Computed values

Formula  Space group  Case  Method  Remark  Result
Sn$_2$HgMgAs$_4$  I$\bar{4}$, tetragonal  Ge interstitial  a hydrogen-like model (on r²SCAN+rVV10's band mass)  a hydrogen-like estimate  DD-RSH-CAM donor transition level below the conduction band minimum 0.00 eV; deepest defect level from the nearest band edge (DD-RSH-CAM) 0.01 eV
B-Ta$_2$O$_5$  -  interstitial O  the study of a defect in DD-RSH-CAM (with r²SCAN's lattice and size correction)  -  DD-RSH-CAM donor transition level below the conduction band minimum 3.55 eV; DD-RSH-CAM acceptor transition level of the defect relative to the valence band maximum 3.42 eV; deepest defect level from the nearest band edge (DD-RSH-CAM) 2.29 eV